Calculated properties

When Mn2CoAl [F-43m] is calculated with r2SCAN, the manganese 3d density of states at the Fermi energy per eV per manganese atom is 0.29, the cobalt 3d density of states at the Fermi energy per eV per cobalt atom is 0.18 and the aluminum 3p density of states at the Fermi energy per eV per aluminum atom is 0.052. We ran r2SCAN on a neutral Zn monovacancy in zinc sulfide (ZnS) [P3m1] (Wyckoff position 1a at (0, 0, 0.5), Zn-rich limit) and found that its E_form is 4.7 eV. We ran r2SCAN on Ga2B3 [P1] and found that its magnetization M is 0.0 Bohr magnetons per atom. When a (110) thin film of VNi5 (slab thickness ca. 9 Å, Miller indices {311} in the underlying cubic lattice, Cu substitution at the outermost Ni positions) is calculated with HSE06, the calculated E_gap is 0.0 eV. We ran r2SCAN on EuIr2Ge2 [I4/mmm] and found that its nearest-neighbour Ir–Ge distance is 2.46 Å and its nearest-neighbour Eu–Ge distance is 3.24 Å. When BiCuO2 [P21/m] (at 300 K) is calculated with r²SCAN+rVV10, the frequency at which the normalised accumulated lattice thermal conductivity reaches 50% is 37 1/cm and the frequency at which the normalised accumulated lattice thermal conductivity reaches 90% is 121 1/cm. When Ba2TbSbO6 [Fm-3m] is calculated with r2SCAN, the electric field gradient (EFG) V_zz at barium nuclei is 0.00 ×10²¹ V/m², the electric field gradient (EFG) V_zz at terbium nuclei is 0.00 ×10²¹ V/m², the electric field gradient (EFG) V_zz at antimony nuclei is 0.00 ×10²¹ V/m², the electric field gradient (EFG) V_zz at oxygen nuclei is 6.35 ×10²¹ V/m², the O-site field-gradient asymmetry parameter is 0.00 and the magnitude of e²qQ/h at the O site is 3.93 MHz. We ran r²SCAN+rVV10 on R-3c Al2O3(01-12) on P41212 TeO2(100) and found that its work of separation (WoS) is 0.759 J m-2, its minimum interfacial distance is 1.87 Å and its dipole potential step across the interface is 0.624 eV. We ran r2SCAN on SrTiPd2 [P4/mmm] and found that its DOS at the Fermi level is 0.72 per eV per atom. When TiPtCu2Zn [P21/m] is calculated with r2SCAN, the DOS at the Fermi level is 0.39 per eV per atom. We ran HSE06 + spin-orbit coupling on conduction-band electrons in BaAu2O4 [I41/a] (remark: The electrons are so heavy that they may hop rather than move in bands, which the calculation assumes) and found that its (PF/τ)_max (300 K) is 9.6 ×10¹⁰ W/(m K² s), its (PF/τ)_max (600 K) is 14 ×10¹⁰ W/(m K² s) and its (PF/τ)_max (900 K) is 15 ×10¹⁰ W/(m K² s). When Cs2TiCl2F4 [C2/m] is calculated with r²SCAN+rVV10, the electric field gradient (EFG) V_zz at cesium nuclei is -6.72 ×10²¹ V/m², the Cs-site field-gradient asymmetry parameter is 0.75, the magnitude of e²qQ/h at the Cs site is 0.557 MHz, the highest Cs NQR frequency is 0.112 MHz, the electric field gradient (EFG) V_zz at titanium nuclei is 8.82 ×10²¹ V/m² and the Ti-site field-gradient asymmetry parameter is 0.19. We ran r2SCAN on In3GaO6 [Ia-3] and found that its volume per atom is 12 Å3/atom. We ran HSE06 + spin-orbit coupling on Ga0.4375In0.5625As/Al0.375Ga0.625As0.8125Sb0.1875, pseudomorphic on In0.375Ga0.625As(001) and found that its conduction-band edge of Al0.375Ga0.625As0.8125Sb0.1875 above that of Ga0.4375In0.5625As is 0.653 eV, its valence-band edge of Ga0.4375In0.5625As above that of Al0.375Ga0.625As0.8125Sb0.1875 is 0.037 eV, its calculated E_g(Ga0.4375In0.5625As) is 0.629 eV and its calculated E_g(Al0.375Ga0.625As0.8125Sb0.1875) is 1.319 eV. We ran r2SCAN on SrLaSn6 [P4/mmm] and found that its number of electrons in occupied 5p states per Sn atom is 2.5 and its centroid of the occupied Sn 5p PDOS (E_F = 0) is -2.69 eV. When C7H7NO6Zn [C2/c] is calculated with r²SCAN+rVV10, the average N Bader charge is -1.32 e, the average H Bader charge is 0.43 e, the average Zn Bader charge is 1.40 e, the average C Bader charge is 0.64 e and the average O Bader charge is -1.26 e.